DFT results

Compound; Symmetry; Functional; Result
scandium platinum silicide (Sc₂Pt₃Si₂); Pbam, No. 55; SevenNet-0 (machine-learned potential); unit-cell volume (Z = 2) 228.5 Å³
Sr₄AsBr₅; C2/m, No. 12; r²SCAN+rVV10; "unit cell volume 707.6 Å³; number of atoms in the cell 20"
Eu2Co2O2SeS; P3m1; DFT-r2SCAN; "cell volume (8 atoms) 143.7 Å³; volume per atom 17.96 Å³"
lithium calcium nitride (Li₂Ca₂N); R3̄m, No. 166; r²SCAN+rVV10; "volume of the unit cell (hexagonal axes, 15 atoms) 359.8 Å³; volume per atom 23.99 Å³"
L11 PtAg; -; DFT-PBEsol; cell volume V (hexagonal axes, 6 atoms) 93.72 Å³
MgCu2Ga; P4/mmm; r²SCAN-L; "unit-cell volume 56.37 Å³; number of formula units Z 1"
NaCo(CO₃)₂; R3̄, No. 148; DFT-PBEsol; unit-cell volume (hexagonal axes, Z = 3) 290.1 Å³
ReSeTe; P-6m2; PBE+D3(BJ); cell volume V (6 atoms) 129.8 Å³
PtAgCu2; C2/m; DFT-PBEsol; conventional cell volume (8 atoms) 110.6 Å³
rhodium niobium oxide (RhNb₂O₇); P2₁/c, No. 14; r²SCAN+rVV10; "conventional cell volume 906.4 Å³; number of formula units Z 8"
Ga₂NSb; R3m, No. 160; PET-MAD-S 1.6 (machine-learned potential); "cell volume V (hexagonal axes) 229.9 Å³; number of atoms in the cell 12"
scandium antimonide (Sc₂Sb); P4/nmm, No. 129; r²SCAN+D3(BJ)+SOC; volume of the conventional unit cell (6 atoms) 136.1 Å³
Au-Zn compound Au₃Zn; P6̄m2, No. 187; DFT-r2SCAN; "unit cell volume 67.08 Å³; number of atoms in the cell 4"
Pb3SiO8; Immm; DFT-r2SCAN; "unit cell volume (24 atoms) 296.9 Å³; volume per atom 12.37 Å³"
potassium magnesium phosphide (KMgP); P6₃/mmc, No. 194; r²SCAN+rVV10; "unit cell volume 162.2 Å³; number of atoms in the cell 6"
molybdenum disilicide; Fddd, No. 70; DFT-r2SCAN; "unit cell volume (Z = 8) 319.2 Å³; volume per atom 13.30 Å³"